Computed values

formula	symmetry	case	method	remark	result
Mg6PtZn	I4/mmm	-	r²SCAN	-	hyperbolic window width 0.00 eV; avg. Im ε_inter for λ from 800 to 2500 nm 49
hexagonal AuSn(10-11)/trigonal magnesium iodide (0001) interface	-	-	r2SCAN+rVV10 with HSE06 band edges	this method failed a lab check: a barrier's change between two metals on one substrate	n-type SBH 1.51 eV; p-type SBH 2.63 eV
MgHgSe2	P3m1	Li on Mg's site, in the growth that favours it most	r2SCAN+rVV10 with HSE06 band edges	-	defect formation energy at mid-gap 0.30 eV
AlGeO3	P-31m	n-type conduction	r2SCAN+SOC	-	maximum S²σ/τ at 300 K 2.7 ×10¹⁰ W/(m K² s); maximum S²σ/τ at 600 K 7.3 ×10¹⁰ W/(m K² s); maximum S²σ/τ at 900 K 13 ×10¹⁰ W/(m K² s)